Simulation summary

formula  space group  system  method  remark  result  experimental value
Ca2Mg12Al7  P-3  -  r2SCAN  -  calcium 3d density of states at the Fermi energy per eV per calcium atom 0.41; aluminum 3p density of states at the Fermi energy per eV per aluminum atom 0.49  -
millerite (NiS)  R3m  (11-20) surface, 14.1 Å film  PET-OMat-S (machine-learned potential)  -  surface energy σ 0.48 J/m2  -
LaNi4In6  I-42m  -  r2SCAN  -  interband imaginary permittivity ε″ at 3 eV 17; interband imaginary permittivity ε″ at 5 eV 7.6  -
LiAlSe2  I-42d  -  AM05  -  second-order elastic constant C33 49.82 GPa; second-order elastic constant C44 26.06 GPa; polycrystalline Poisson's ratio ν (Hill average) 0.302; aggregate compressional wave velocity VP 4.206 km s⁻¹; transverse sound velocity vt of the polycrystalline aggregate 2.240 km s⁻¹; Debye temperature from elastic wave velocities 260.1 K  -
Mg9InAl2  P4/mmm  -  r2SCAN  -  ρ 2.541 g/cm³; mean nearest-neighbour distance 3.074 Å; lattice parameter a 4.379 Å; lattice constant c 13.21 Å; average nearest-neighbor distance at the 12-coordinate Al site 3.082 Å  -
SrCoO6Br  P312  +0.5% uniaxial strain along [0001]  HSE06+BSE  -  binding energy of the first direct exciton 1.074 eV; EX (lowest bright state) 2.150 eV  -
orthorhombic potassium trisulfide  #36  -  r2SCAN+rVV10  -  E_form -0.97 eV/atom  formation enthalpy = -474 kJ/mol (orthorhombic)
Rb3Sn2Br4Cl3  Imm2  -  r2SCAN+rVV10  -  electron effective mass along c 0.18 m₀; electron effective mass me* along the a direction 0.62 m₀  -
film of sodium iodide (100) on GeAsSe(001)  -  -  r2SCAN+rVV10  -  interfacial work of separation 0.184 J/m2; shortest nearest-neighbour distance across the interface 3.35 Å; interfacial dipole 0.0249 eV  -
Cs3TbAc2Se6  C2/m  -  r2SCAN+rVV10  -  effective hole mass parallel to a 0.93 m₀; hole eff. mass (b direction) 0.95 m₀; effective hole mass along the ab-plane normal 3.4 m₀  -
tetragonal plutonium ditelluride  #129  -  r2SCAN+rVV10  -  average Bader charge of Pu 1.54 e; average Bader charge of Te -0.77 e  -
cubic cadmium selenide (110) deposited on beryllium oxide (11-20)  -  -  r2SCAN+rVV10 with HSE06 band edges  -  valence band lineup (CdSe measured from BeO) 2.43 eV; conduction band lineup (CdSe measured from BeO) -5.77 eV  -
Sc5HfC4  C2/m  -  r2SCAN, harmonic  -  ω_max (r2SCAN) 629 cm⁻¹; DFT (r2SCAN) frequency of the lowest-lying period-doubling lattice mode (imaginary taken as negative) 64 cm⁻¹; edge wavenumber ratio ν_high/ν_low for the first gap in the r2SCAN lattice vibration spectrum (1 in the absence of a gap) 1; harmonic ρc_v(298 K) from r2SCAN 2.136 MJ/(m³·K)  -
hexagonal Pt2GeSi2  #194  -  LDA  -  E_form -0.56 eV/atom  -
monoclinic YTa3N6  #11  -  HSE06  -  electronic part of the relative permittivity (εel) 9.96; refraction index 3.16; n_max − n_min 0.283; normal-incidence reflectance below the band gap 0.269; electronic part of the polarisability (αel) 20.3 Å³ per formula unit  -
rhombohedral SrCaNiGa  #160  -  r2SCAN+rVV10  -  average atomic basin volume of strontium from Bader analysis 30.2 Å3; average atomic basin volume of calcium from Bader analysis 30.1 Å3; average atomic basin volume of nickel from Bader analysis 27.1 Å3; average atomic basin volume of gallium from Bader analysis 28.7 Å3  -
monoclinic Li2(O2)Br2  #12  -  HSE06  -  magnitude of the largest O magnetic moment within atomic spheres 0.56 μ_B  -
orthorhombic Cs2Li2RhO4  #71  -  r2SCAN  -  E(VB) − E(VB−1) in the spin channel of the valence-band maximum 0.23 eV  -
amorphous 73.4SiO2-26.6Al2O3 (mol%)  -  -  r2SCAN+rVV10  a learned potential made the glass  ⟨Z*⟩ of Al 2.65 e; ⟨Z*⟩ of O -1.65 e; ⟨Z*⟩ of Si 3.17 e  -
Ag3PO4  P-43n  P 2p core level, reference: CoP, in space group 62  r2SCAN  -  electron binding energy with the valence band edge Ev taken as zero 131.82 eV; BE shift 2.32 eV; initial-state term of the binding energy shift ΔEB 0.14 eV; final-state part of the XPS binding energy shift 2.18 eV  -
trigonal YCoTeO6  #163  -  HSE06  -  calculated Eg (direct) 4.63 eV; calculated band gap with SOC 4.63 eV  -
triclinic MnCrO3  #2  -  r2SCAN+U and HSE06  -  total (electronic + ionic) dielectric constant 12.1  -
Bi2CoO5  C2/c  -  r2SCAN+U  -  unsigned on-site spin magnetic moment (Co, w/ SOC) 2.75 μ_B  -
orthorhombic Hf4TiPt3  #65  -  GAM  -  calculated bandgap energy 0.00 eV  -